Computed values

r²SCAN run on Br₅Cs₂Tl₃ in C2/m, Pb(Tl) (6-fold site), 1 in 9 finished: energy of substitution = 1.6 eV
HSE run on BaMg₆Zn₄ in P6̄m2, Cu(Zn) (8-fold site), 1 in 12 finished: energy of substitution = 0.2 eV
r²SCAN run on InMgSc₆ in P4/mmm, Ta(Sc) (next to 2 In, 2 Mg and 8 Sc), 1 in 24 finished: energy of substitution = 0.7 eV
GGA-PBEsol run on Al₆N₅P in P31m, Ge(P), 1 in 6 finished: energy of substitution = 3.5 eV
MACE-MPA-0 (machine-learned potential) run on ordered InSe₀.₇₅S₀.₂₅, As(Se) (site 3 of 3) in a sheet, 1 in 12 finished: energy of substitution = 1.4 eV
HSE run on GeN₄SiZn₂ in I4̄, Sn(Ge), 1 in 4 (remark: doubtful: it includes the strain energy of another functional's geometry) finished: energy of substitution = 1.5 eV
TM run on As₃In₈P₄Sb in Cm, Sn(In) (site 7 of 8), 1 in 16 (remark: doubtful: it includes the strain energy of another functional's geometry) finished: energy of substitution = 0.8 eV
GGA-PBEsol run on FeHf₆Te₂ in P31m, Cl(Te), 1 in 6 finished: energy of substitution = 1.4 eV
r²SCAN+SOC run on AlPt₃ in Pm3̄m, Au(Pt), 1 in 24 finished: energy of substitution = 0.6 eV
TM run on Co₇Ir in Fm3̄m, Cu(Co) (next to 12 Co), 1 in 28 (remark: doubtful: it includes the strain energy of another functional's geometry) finished: energy of substitution = 0.3 eV
HSE run on V6MoRu in P4/mmm, Ti substituting for V (site 1 of 3), 1 in 24 finished: energy of substitution = 0.6 eV